Simulation summary

Q: What does r²SCAN+U give for Tl2Pu3TeO12 (space group P-1)?
A: The opposite-spin valence band edge below the VBM is 0.47 eV and the conduction band edge splitting ΔEc between spin channels is 0.64 eV.

Q: What does PBEsol give for Ti6CuTe2 (titanium copper telluride) (space group P-62m)?
A: The ΔEf is -0.4 eV per atom.

Q: What does r²SCAN + spin-orbit coupling give for hole carriers in Na2AuAs (sodium gold arsenide) (space group Cmcm) (remark: The undoped crystal's own electrons and holes change the coefficient by 10 μV/K or more up to 10¹⁹ per cm³ at 600 K and up to 10¹⁹ at 900 K, and the second set's often at heavier doping and lower temperature too. Those values, of which some even have their sign reversed, hang on the gap, and on giving electrons and holes the same relaxation time. r2SCAN usually makes a gap too narrow. HSE06 gives these bands a gap of 0.69 eV)?
A: The Seebeck coefficient S at T = 300 K and doping concentration 1e+18 cm⁻³ is 549 μV/K, the Seebeck coefficient S at T = 300 K and doping concentration 1e+19 cm⁻³ is 352 μV/K, the Seebeck coefficient S at T = 300 K and doping concentration 1e+20 cm⁻³ is 165 μV/K and the Seebeck coefficient S at T = 300 K and doping concentration 1e+21 cm⁻³ is 31 μV/K.

Q: What does HSE06 give for the (010) In2PSb surface (space group P2_1/m) (film thickness 11.0 Å)?
A: The vacuum work function is 4.3 eV.

Q: What does r2SCAN give for La2CrPd3As4 (lanthanum chromium palladium arsenide) (space group P-4m2)?
A: The average QTAIM charge of La is 1.62 e, the average QTAIM charge of Cr is 0.69 e, the average QTAIM charge of Pd is -0.49 e and the average QTAIM charge of As is -0.62 e.

Task: estimate the TASK result for CuAl2SbSe2 (space group I-4m2).
Answer: directionally averaged hole effective mass (harmonic mean) 0.457 m_e

Task: estimate the r²SCAN+rVV10 result for Fr2CoSe2 (space group Ibam).
Answer: electron density-of-states effective mass 7.0 m_e, effective DOS Nc (T = 300 K) 4.6e+20 cm⁻³, ΔE to next CB (same spin) 0.00 eV, hole effective mass mh* 4.1 m_e, hole DOS mass mdh 6.8 m_e and VB effective density of states at 300 K 4.5e+20 cm⁻³

Task: estimate the derived from AMSET without the carriers' screening of phonons (r²SCAN's bands fitted to HSE06's, with spin-orbit coupling), and from the phonons' Boltzmann equation (r²SCAN+rVV10) result for Hg2Cd2ZnTe5 (mercury cadmium zinc telluride) (space group C2) (temperature: 300).
Answer: peak p-type ZT at 900 K with the lattice thermal conductivity scaled from 300 K 1.93